Computed values

GaIrS3 (No. 11) (T = 300 K) was studied in r2SCAN+rVV10, where its median vg of heat-carrying phonons along the κ_max direction equals 2.4 km s⁻¹ and its median lifetime of heat-carrying phonons along the direction of highest thermal conductivity equals 31 ps. Ba2Ca2SbAsO (I4mm) (at 300 K) was studied in r2SCAN+rVV10, where its median group velocity vg of the heat carriers in the most thermally resistive direction equals 2.0 km s⁻¹ and its median relaxation time of heat-carrying phonons along the lowest-κ direction equals 33 ps. Ho(TeO3)Cl (Pnma) (at 300 K) was studied in r²SCAN, where its median group velocity vg of the heat carriers in the most thermally resistive direction equals 1.2 km s⁻¹ and its median relaxation time of heat-carrying phonons along the lowest-κ direction equals 7.9 ps.